First-principles data

| formula | space group | system | theory | remark | result |
|---|---|---|---|---|---|
| HfTa4MoSi4 | P4/m | - | LDA+SOC | - | mean density of states in a window of roughly ±0.2 eV centred on EF 0.607 states/eV per atom |
| Ta4V5 | P-3m1, No. 164 | on the lattice of Ta4Nb5 | HSE12s | - | mean density of states in a window of roughly ±0.2 eV centred on EF 0.607 states/eV per atom; spin polarization near the Fermi level -55.82 %; maximum local spin moment 2.369 μB |
| W3Mo | Ama2 | - | optB88-vdW | doubtful | mean density of states in a window of roughly ±0.2 eV centred on EF 0.380 states/eV per atom |
| Y2BiO2 | I4/mmm, No. 139 | +3% uniaxial strain along [100] | DFT (PBEsol) | - | mean density of states in a window of roughly ±0.2 eV centred on EF 0.125 states/eV per atom; σ_uniaxial (tensile > 0) 2.571 GPa |
| LaAl2Si2 | P-3m1, No. 164 | - | DFT (PBEsol) | - | mean density of states in a window of roughly ±0.2 eV centred on EF 0.387 states/eV per atom; ħω_p (directional average) 4.357 eV; in-plane Drude plasma frequency 5.096 eV; c-axis unscreened plasma energy 2.239 eV; orientation-averaged ρλ product 17.09 10⁻¹⁶ Ω m²; in-plane ρ0 × λ (⊥ c) 12.79 10⁻¹⁶ Ω m² |
| RuRhCo6 | Pmm2 | -2% biaxial strain in the (001) plane | r2SCAN meta-GGA | - | mean density of states in a window of roughly ±0.2 eV centred on EF 0.934 states/eV per atom; spin polarization near the Fermi level -32.07 %; maximum local spin moment 1.864 μB |
| Sc2Pt3Sn | P-3m1 | (10-10) surface, 8.0 Å film | DFT (PBEsol) | - | mean density of states in a window of roughly ±0.2 eV centred on EF 0.526 states/eV per atom |
| Au2CuSbSe4 | I-42m | at 1.5 GPa | r2SCAN meta-GGA | - | mean density of states in a window of roughly ±0.2 eV centred on EF 0.401 states/eV per atom |
| Ti2Ru3Al | P4/mmm, No. 123 | +3.6% biaxial strain in the (001) plane, other dimensions held | r2SCAN meta-GGA | doubtful | mean density of states in a window of roughly ±0.2 eV centred on EF 0.479 states/eV per atom |
| IrCo2Ga | F-43m, No. 216 | (110) surface, 4.1 Å film | HSE12s | - | mean density of states in a window of roughly ±0.2 eV centred on EF 0.311 states/eV per atom; maximum local spin moment 2.569 μB |
| Sn2Se | P6_3/mmc, No. 194 | - | optB88-vdW | - | mean density of states in a window of roughly ±0.2 eV centred on EF 0.450 states/eV per atom |
| Au2Ag2Ga | Cmcm, No. 63 | - | DFT (PBEsol) | - | mean density of states in a window of roughly ±0.2 eV centred on EF 0.264 states/eV per atom; relative energy E_rel (reference: C2/c structure) 36.17 meV per atom |
| Sr2CuZn | Amm2, No. 38 | - | DFT (PBEsol) | - | mean density of states in a window of roughly ±0.2 eV centred on EF 0.609 states/eV per atom; average Fermi velocity 4.483 10⁵ m/s; VRH shear modulus G 13.46 GPa; Young's modulus (Voigt–Reuss–Hill average) 34.75 GPa; ħω_p (directional average) 3.995 eV; orientation-averaged ρλ product 17.49 10⁻¹⁶ Ω m² |
| DyAl3 | Pm-3m, No. 221 | - | MS-B86bl | - | mean density of states in a window of roughly ±0.2 eV centred on EF 1.732 states/eV per atom; average Fermi velocity 1.707 10⁵ m/s; spin polarization near the Fermi level -82.95 %; maximum local spin moment 4.560 μB |
| P (phosphorus) | Pm-3m, No. 221 | at 10 GPa | SCAN+rVV10 | - | mean density of states in a window of roughly ±0.2 eV centred on EF 0.271 states/eV per atom; average Fermi velocity 16.96 10⁵ m/s |
| In4SeS | Amm2, No. 38 | +1.5% biaxial strain in the (001) plane, other dimensions held | r2SCAN meta-GGA | - | mean density of states in a window of roughly ±0.2 eV centred on EF 0.210 states/eV per atom; strain-induced change in total energy 2.856 meV per atom; average in-plane stress (tensile positive) 1.121 GPa |
| Y2CuAu | Fm-3m, No. 225 | - | DFT-LDA | - | mean density of states in a window of roughly ±0.2 eV centred on EF 0.593 states/eV per atom; average Fermi velocity 4.623 10⁵ m/s |
| FePdPt2 | P4/mmm, No. 123 | +0.75% uniaxial strain along [110] | LDA+SOC | - | mean density of states in a window of roughly ±0.2 eV centred on EF 1.210 states/eV per atom; maximum local spin moment 3.067 μB; maximum absolute local orbital moment 0.089 μB |
| HfAuLi2 | F-43m | on the lattice of HfAuZn2 | HSE06 hybrid DFT | - | mean density of states in a window of roughly ±0.2 eV centred on EF 1.157 states/eV per atom; average Fermi velocity 1.919 10⁵ m/s |
| Co2Cu2Al | I4/mmm, No. 139 | - | HSE06 hybrid DFT | doubtful: the run may have ended in a false, metastable or unconverged electronic or spin state | mean density of states in a window of roughly ±0.2 eV centred on EF 0.387 states/eV per atom; spin polarization near the Fermi level -40.08 %; maximum local spin moment 1.651 μB |
| Mg4RhNi | I422, No. 97 | (100) surface, 9.3 Å film | r2SCAN+rVV10 | doubtful | mean density of states in a window of roughly ±0.2 eV centred on EF 0.439 states/eV per atom |
| Ca2Pt2In | C2/c, No. 15 | (010) surface, 11.3 Å film | DFT (PBEsol) | - | mean density of states in a window of roughly ±0.2 eV centred on EF 0.459 states/eV per atom |
| RuPt2Ni2Ga5 | P4mm, No. 99 | - | r2SCAN+rVV10 | - | mean density of states in a window of roughly ±0.2 eV centred on EF 0.390 states/eV per atom |
| Zr2TiAg | P42/mmc | - | HSE06 hybrid DFT | - | mean density of states in a window of roughly ±0.2 eV centred on EF 0.750 states/eV per atom |